| Formula | Space group | Theory | Remark | Result |
|---|---|---|---|---|
| Ca4Sb2Te | I-42d, no. 122 | r2SCAN + SOC | - | Seebeck coefficient along a at zero doping and T = 900 K 524 μV/K; Seebeck coefficient along c at zero doping and T = 900 K 384 μV/K |
| Ag2HgSiSe2S2 | Fmm2 | r2SCAN + SOC | The undoped crystal's own electrons and holes change the coefficient by 10 μV/K or more up to 10¹⁸ per cm³ at 600 K and up to 10¹⁹ at 900 K, and the second set's often at heavier doping and lower temperature too. Those values, of which some even have their sign reversed, hang on the gap, and on giving electrons and holes the same relaxation time. r2SCAN usually makes a gap too narrow. HSE06 gives these bands a gap of 1.08 eV | Seebeck coefficient along c at zero doping and T = 300 K -771 μV/K; Seebeck coefficient along c at zero doping and T = 600 K -416 μV/K; Seebeck coefficient along c at zero doping and T = 900 K -286 μV/K |
| In4CdAs4S | R3m, no. 160 | r2SCAN + SOC | The undoped crystal's own electrons and holes change the coefficient by 10 μV/K or more up to 10¹⁸ per cm³ at 300 K, up to 10¹⁹ at 600 K and up to 10²⁰ at 900 K, and the second set's often at heavier doping and lower temperature too. Those values, of which some even have their sign reversed, hang on the gap, and on giving electrons and holes the same relaxation time. r2SCAN usually makes a gap too narrow. HSE06 gives these bands a gap of 0.39 eV | undoped Seebeck coefficient at 300 K -138 μV/K; undoped Seebeck coefficient at 600 K -115 μV/K; undoped Seebeck coefficient at 900 K -107 μV/K |
| CuBi5S8 | C2, no. 5 | r2SCAN + SOC | The undoped crystal's own electrons and holes change the coefficient by 10 μV/K or more up to 10²⁰ per cm³ at 300 K, up to 10²⁰ at 600 K and up to 10²¹ at 900 K, and the second set's often at heavier doping and lower temperature too. Those values, of which some even have their sign reversed, hang on the overlap, and on giving electrons and holes the same relaxation time. r2SCAN can close a real gap. HSE06 gives these bands a gap of 0.32 eV | undoped Seebeck coefficient at 300 K -23 μV/K; undoped Seebeck coefficient at 600 K -21 μV/K; undoped Seebeck coefficient at 900 K -23 μV/K |
| PtAgAsS2 | Cmc2_1, no. 36 | r2SCAN + SOC | The undoped crystal's own electrons and holes change the coefficient by 10 μV/K or more up to 10¹⁸ per cm³ at 300 K, up to 10¹⁹ at 600 K and up to 10²⁰ at 900 K, and the second set's often at heavier doping and lower temperature too. Those values, of which some even have their sign reversed, hang on the gap, and on giving electrons and holes the same relaxation time. r2SCAN usually makes a gap too narrow. HSE06 gives these bands a gap of 0.69 eV | undoped Seebeck coefficient at 300 K -128 μV/K; undoped Seebeck coefficient at 600 K -102 μV/K; undoped Seebeck coefficient at 900 K -99 μV/K |
| Zn4CdO5 | I-4m2, no. 119 | r2SCAN + SOC | The undoped crystal's own electrons and holes change the coefficient by 10 μV/K or more up to 10¹⁸ per cm³ at 600 K and up to 10¹⁹ at 900 K, and the second set's often at heavier doping and lower temperature too. Those values, of which some even have their sign reversed, hang on the gap, and on giving electrons and holes the same relaxation time. r2SCAN usually makes a gap too narrow. HSE06 gives these bands a gap of 1.88 eV | undoped Seebeck coefficient at 600 K -488 μV/K; undoped Seebeck coefficient at 900 K -317 μV/K |
| niobium monoarsenide | I4_1md, no. 109 | r2SCAN + SOC | The undoped crystal's own electrons and holes change the coefficient by 10 μV/K or more up to 10²⁰ per cm³ at 300 K, up to 10²⁰ at 600 K and up to 10²¹ at 900 K, and the second set's often at heavier doping and lower temperature too. Those values, of which some even have their sign reversed, hang on the overlap, and on giving electrons and holes the same relaxation time. r2SCAN can close a real gap. HSE06 gives these bands no gap | undoped Seebeck coefficient at 300 K -15 μV/K; undoped Seebeck coefficient at 600 K -9 μV/K; undoped Seebeck coefficient at 900 K -10 μV/K |
| Cd3Te2Se | Cc, no. 9 | r2SCAN + SOC | The undoped crystal's own electrons and holes change the coefficient by 10 μV/K or more up to 10¹⁸ per cm³ at 900 K, and the second set's often at heavier doping and lower temperature too. Those values hang on the gap, and on giving electrons and holes the same relaxation time. r2SCAN usually makes a gap too narrow. HSE06 gives these bands a gap of 1.23 eV | intrinsic S(600 K) along the σ_max axis -515 μV/K; intrinsic S(900 K) along the σ_max axis -344 μV/K; 600 K undoped thermopower along the axis of second-highest σ -568 μV/K; 900 K undoped thermopower along the axis of second-highest σ -375 μV/K; 600 K undoped thermopower along the axis of third-highest σ -575 μV/K; 900 K undoped thermopower along the axis of third-highest σ -384 μV/K |
| Ba3ThSe7 | Imm2 | r2SCAN + SOC | The undoped crystal's own electrons and holes change the coefficient by 10 μV/K or more up to 10¹⁹ per cm³ at 900 K, and the second set's often at heavier doping and lower temperature too. Those values hang on the gap, and on giving electrons and holes the same relaxation time. r2SCAN usually makes a gap too narrow. HSE06 gives these bands a gap of 1.72 eV | undoped Seebeck coefficient at 600 K -812 μV/K; undoped Seebeck coefficient at 900 K -615 μV/K |
| ScBiSe3 | P2_1/m, no. 11 | r2SCAN + SOC | The undoped crystal's own electrons and holes change the coefficient by 10 μV/K or more up to 10¹⁸ per cm³ at 600 K and up to 10¹⁹ at 900 K, and the second set's often at heavier doping and lower temperature too. Those values hang on the gap, and on giving electrons and holes the same relaxation time. r2SCAN usually makes a gap too narrow. HSE06 gives these bands a gap of 0.84 eV | undoped Seebeck coefficient at 300 K -31 μV/K |
| Cd2TeSe | I-42d, no. 122 | r2SCAN + SOC | The undoped crystal's own electrons and holes change the coefficient by 10 μV/K or more up to 10¹⁸ per cm³ at 900 K, and the second set's often at heavier doping and lower temperature too. Those values hang on the gap, and on giving electrons and holes the same relaxation time. r2SCAN usually makes a gap too narrow. HSE06 gives these bands a gap of 1.27 eV | undoped Seebeck coefficient at 600 K -574 μV/K; undoped Seebeck coefficient at 900 K -381 μV/K |
| AlRhFeTi | F-43m, no. 216 | r2SCAN + SOC | The undoped crystal's own electrons and holes change the coefficient by 10 μV/K or more up to 10¹⁹ per cm³ at 600 K and up to 10²⁰ at 900 K, and the second set's often at heavier doping and lower temperature too. Those values hang on the gap, and on giving electrons and holes the same relaxation time. HSE06 gives these bands a gap of 1.28 eV | undoped Seebeck coefficient at 300 K 114 μV/K; undoped Seebeck coefficient at 600 K 69 μV/K; undoped Seebeck coefficient at 900 K 55 μV/K |
| InSbTe3 | P2_1/m, no. 11 | r2SCAN + SOC | The undoped crystal's own electrons and holes change the coefficient by 10 μV/K or more up to 10²⁰ per cm³ at 300 K, up to 10²¹ at 600 K and up to 10²¹ at 900 K, and the second set's often at heavier doping and lower temperature too. Those values, of which some even have their sign reversed, hang on the overlap, and on giving electrons and holes the same relaxation time. r2SCAN can close a real gap. HSE06 gives these bands no gap | 300 K undoped thermopower along the axis of third-highest σ 17 μV/K; 600 K undoped thermopower along the axis of third-highest σ 1 μV/K; 900 K undoped thermopower along the axis of third-highest σ -23 μV/K |
| InAgTeSe | Cc, no. 9 | r2SCAN + SOC | The undoped crystal's own electrons and holes change the coefficient by 10 μV/K or more up to 10¹⁸ per cm³ at 600 K and up to 10¹⁹ at 900 K, and the second set's often at heavier doping and lower temperature too. Those values, of which some even have their sign reversed, hang on the gap, and on giving electrons and holes the same relaxation time. r2SCAN usually makes a gap too narrow. HSE06 gives these bands a gap of 0.81 eV | intrinsic S(300 K) along the σ_max axis -381 μV/K; intrinsic S(600 K) along the σ_max axis -236 μV/K; intrinsic S(900 K) along the σ_max axis -163 μV/K; 300 K undoped thermopower along the axis of second-highest σ -532 μV/K; 600 K undoped thermopower along the axis of second-highest σ -270 μV/K; 900 K undoped thermopower along the axis of second-highest σ -186 μV/K |
| SnZnCuAgSe4 | I-4, no. 82 | r2SCAN + SOC | The undoped crystal's own electrons and holes change the coefficient by 10 μV/K or more up to 10¹⁸ per cm³ at 300 K, up to 10¹⁹ at 600 K and up to 10²⁰ at 900 K, and the second set's often at heavier doping and lower temperature too. Those values, of which some even have their sign reversed, hang on the gap, and on giving electrons and holes the same relaxation time. r2SCAN usually makes a gap too narrow. HSE06 gives these bands a gap of 0.75 eV | Seebeck coefficient along a at zero doping and T = 300 K -162 μV/K; Seebeck coefficient along a at zero doping and T = 600 K -103 μV/K; Seebeck coefficient along a at zero doping and T = 900 K -99 μV/K; Seebeck coefficient along c at zero doping and T = 300 K -149 μV/K; Seebeck coefficient along c at zero doping and T = 600 K -91 μV/K; Seebeck coefficient along c at zero doping and T = 900 K -67 μV/K |
| Ba6Te5Se | C2/m | r2SCAN + SOC | - | intrinsic S(900 K) along the σ_max axis -355 μV/K; 900 K undoped thermopower along the axis of second-highest σ -348 μV/K; 900 K undoped thermopower along the axis of third-highest σ -322 μV/K |